Simulation summary

| formula | space group | theory | result |
|---|---|---|---|
| cubic UIr2 | Fd-3m | r²SCAN | unscreened Drude plasma energy 3.46 eV; plasmonic quality factor −ε1/ε2 at 633 nm 0.02; percentage of solar radiation absorbed by an opaque slab 36 %; daylight transmission at 10 nm thickness 12 %; average interband dielectric loss factor ε″ over the 800–2500 nm band 55 |
| rhombohedral LaAuAl4Si2 | R-3m | r²SCAN | unscreened Drude plasma energy 3.78 eV; minimum principal-axis bare plasma energy ħω_p,min 2.17 eV; first (lowest) plasmon energy 14.51 eV; percentage of solar radiation absorbed by an opaque slab 50 %; daylight transmission at 10 nm thickness 21 %; width of the hyperbolic frequency range 0.00 eV |
| tetragonal Pd6Pt2Al | P4_2/mnm | r²SCAN | unscreened Drude plasma energy 4.98 eV; minimum principal-axis bare plasma energy ħω_p,min 4.87 eV; plasmonic quality factor −ε1/ε2 at 633 nm 0.78; percentage of solar radiation absorbed by an opaque slab 27 %; daylight transmission at 10 nm thickness 24 %; width of the hyperbolic frequency range 0.00 eV |
| tetragonal Nb2RuAu | P4/mmm | r²SCAN | unscreened Drude plasma energy 6.26 eV; first (lowest) plasmon energy 13.01 eV; plasmonic quality factor −ε1/ε2 at 633 nm 0.15; percentage of solar radiation absorbed by an opaque slab 34 %; daylight transmission at 10 nm thickness 15 %; width of the hyperbolic frequency range 0.00 eV |
| monoclinic Pd2PtSb4 | C2/m | r²SCAN | unscreened Drude plasma energy 4.92 eV; minimum principal-axis bare plasma energy ħω_p,min 3.68 eV; first (lowest) plasmon energy 16.43 eV; plasmonic quality factor −ε1/ε2 at 633 nm 0.30; percentage of solar radiation absorbed by an opaque slab 34 %; daylight transmission at 10 nm thickness 19 % |
| orthorhombic La5AuSn2 | Pbam | r²SCAN | unscreened Drude plasma energy 1.57 eV; minimum principal-axis bare plasma energy ħω_p,min 1.31 eV; first (lowest) plasmon energy 12.12 eV; plasmonic quality factor −ε1/ε2 at 633 nm 0.07; percentage of solar radiation absorbed by an opaque slab 46 %; daylight transmission at 10 nm thickness 32 % |
| monoclinic CaLa2YSe4 | P2/m | r2SCAN+rVV10 | unscreened Drude plasma energy 4.20 eV; minimum principal-axis bare plasma energy ħω_p,min 3.99 eV; first (lowest) plasmon energy 11.28 eV; plasmonic quality factor −ε1/ε2 at 633 nm 0.04; percentage of solar radiation absorbed by an opaque slab 48 %; daylight transmission at 10 nm thickness 74 % |
| orthorhombic La2Ag3Zn2 | Cmcm | r²SCAN | unscreened Drude plasma energy 3.00 eV; minimum principal-axis bare plasma energy ħω_p,min 2.37 eV; first (lowest) plasmon energy 11.05 eV; plasmonic quality factor −ε1/ε2 at 633 nm 0.55; percentage of solar radiation absorbed by an opaque slab 33 %; daylight transmission at 10 nm thickness 32 % |